Calculated properties

Compound; Case; Theory; Lowest total energy found for defects 4.37 Å apart minus that of the nearest pair in the -1 charge state [eV]
AlN (aluminum nitride); complex of Al-site Be and Al-site Y; DFT (r2SCAN); 0.14